Simulation summary

At the r2SCAN+U shifted to the HSE06 gap level, indium niobium vanadium chloride (In2Nb6VCl18) in R-3 shows a n(0) of 2.71, an electronic part of the relative permittivity (εel) of 7.35, a 589 nm refractive index of 2.20, a long-wavelength refractive-index anisotropy of 0.077, a birefringence at 589 nm of 0.052 and an optical absorption edge at 1 μm⁻¹ (direct transitions only) of 1.24 eV.

According to r2SCAN+rVV10, calcium lanthanum telluride (CaLa2Te4) in I-42d (at a temperature of 300 K) has a median mean free path Λ of thermal energy carriers of 9.0 nm, a median speed of heat-carrying phonons of 1.8 km/s and a τ_median of heat-conducting phonons of 5.1 ps.

At the r2SCAN level, intermetallic Pd5Au6Zn in Cmmm shows an average QTAIM charge of Pd of 0.03 e, an average QTAIM charge of Au of -0.14 e and an average QTAIM charge of Zn of 0.71 e.

At the r2SCAN level, MgMo2O7 in P21/c (at 300 K) shows a percentage ratio of third-order to harmonic forces under classical thermal sampling of 14.

According to r2SCAN with HSE06 band edges, Te vacancy in Zn2MoO4(TeO3) in P21 (remark: further charges may be stable) has a (+2/+1) CTL above the VBM of 0.35 eV, a (+2/+1) CTL below the CBM of 4.45 eV, a (+1/0) CTL above the VBM of 1.69 eV, a donor ionization energy (+1/0) of 3.11 eV, a (0/-2) CTL above the VBM of 2.64 eV and a (0/-2) CTL below the CBM of 2.16 eV.

According to r2SCAN, TlGa9O10H10F20 in P-1 (gap: G0W0, wavelength: 589, thickness: 500) has a calculated Kane parameter Ep for the transition across the lowest direct bandgap of 0.47 eV.

At the r2SCAN+rVV10 level, KSr2PuBr8 in P2/m shows a magnetic moment on the plutonium atom of 4.80 Bohr magnetons.

According to r2SCAN, Ca4AgAu5 in P4/mmm has a smallest gold–gold separation d_min of 2.87 Å, an Ag–Au nearest-neighbor distance of 2.93 Å and a Ca–Au nearest-neighbor distance of 3.05 Å.